First-principles data

DFT-r2SCAN predicts that amorphous Al65Si13Hf12Sr10 oxide (remark: a learned potential made the glass) has a static relative permittivity of 9.77.

DFT-r2SCAN gives amorphous Al–Te–O (4.4 at.% Al, 29.6 at.% Te and 65.9 at.% O) (remark: a learned potential made the glass) a static relative permittivity of 19.804.

DFT-r2SCAN gives amorphous Ta–Hf–Nb–O (15 at.% Ta, 10.5 at.% Hf, 4.5 at.% Nb and 69.9 at.% O) (remark: a learned potential made the glass) a static relative permittivity of 18.239.

DFT-r2SCAN gives amorphous Hf–Ta–Al–Zr–O (11.8 at.% Hf, 9.5 at.% Ta, 5.9 at.% Al, 5.6 at.% Zr and 67.3 at.% O) (remark: a learned potential made the glass) a static relative permittivity of 19.793.

DFT-r2SCAN gives amorphous Si–Y–O (26.4 at.% Si, 8.3 at.% Y and 65.3 at.% O) (remark: a learned potential made the glass) a static relative permittivity of 6.743.

DFT-r2SCAN gives amorphous Sn–Zn–In–O (20.9 at.% Sn, 14.3 at.% Zn, 3.5 at.% In and 61.3 at.% O) (remark: a learned potential made the glass) a static relative permittivity of 14.731.

DFT-r2SCAN gives amorphous GeSiSe (atomic ratio Ge:Si:Se = 35:26:39) (remark: a learned potential made the glass) a static relative permittivity of 13.868.

DFT-r2SCAN gives amorphous B–Al–Zn–O (21.7 at.% B, 14.3 at.% Al, 4.9 at.% Zn and 59 at.% O) (remark: a learned potential made the glass) a static relative permittivity of 6.264.

DFT-r2SCAN gives amorphous Ta–Si–Al–Ti–O (16 at.% Ta, 6 at.% Si, 4.7 at.% Al, 4.7 at.% Ti and 68.6 at.% O) (remark: a learned potential made the glass) a static relative permittivity of 12.368.

DFT-r2SCAN predicts that amorphous AgGeSiSe (atomic ratio Ag:Ge:Si:Se = 5:21:37:37) (remark: a learned potential made the glass) has a static relative permittivity of 15.6.

DFT-r2SCAN predicts that amorphous Hf95Y5 oxide (remark: a learned potential made the glass) has a static relative permittivity of 18.192.

DFT-r2SCAN predicts that amorphous Si–Ca–O–N (24.9 at.% Si, 18 at.% Ca, 36 at.% O and 21.1 at.% N) (remark: a learned potential made the glass) has a static relative permittivity of 10.576.